Simulation summary

When CS₂ (R3̄m) is calculated with SevenNet-0+D3(BJ) (machine-learned potential), the unit cell volume (hexagonal axes) is 256.7 Å³, the number of formula units Z is 3 and the volume per atom is 28.52 Å³.
When Sr₂SbF (Cmcm) is calculated with DFT-r2SCAN, the volume of the unit cell is 462.6 Å³ and the number of atoms in the cell is 16.
When ZnZr3N (Pmmm) is calculated with DFT-PBEsol, the unit cell volume (Z = 1) is 85.99 Å³.
We ran r2SCAN+U on the calcium nickel titanium oxide Ca₃NiTiO₆ (R3̄c) and found that its conventional cell volume (hexagonal axes, Z = 6) is 787.4 Å³.
We ran r2SCAN+rVV10 on C16H16O3 (P-1) and found that its unit cell volume (70 atoms) is 630.7 Å³.
We ran DFT-PBEsol on Al₆N₅As (P31m) and found that its cell volume V is 143.2 Å³ and its number of formula units Z is 1.
We ran SevenNet-l3i5 (machine-learned potential) on Pt₃Se₂Te₄ (Cm) and found that its conventional cell volume (Z = 2) is 469.5 Å³ and its volume per atom is 26.09 Å³.
When Ca3MgZn2N2Bi2 (Pm) is calculated with DFT-PBEsol, the volume of the conventional unit cell (Z = 1) is 208.2 Å³.
When chalcopyrite ZnSnAs2 (I-42d) is calculated with DFT-PBEsol, the volume of the unit cell is 400.3 Å³ and the number of formula units Z is 4.
We ran PET-OMAD-S (machine-learned potential) on IrRhZnAl (P4222) and found that its conventional cell volume is 211.4 Å³ and its number of atoms in the cell is 16.
We ran PET-OMat-S (machine-learned potential) on AuInSn₂ intermetallic (P4/mmm) and found that its cell volume is 100.3 Å³ and its number of atoms in the cell is 4.
When UGeCl₆ (R3̄) is calculated with r2SCAN+U, the unit cell volume (hexagonal axes) is 682.3 Å³ and the number of formula units Z is 3.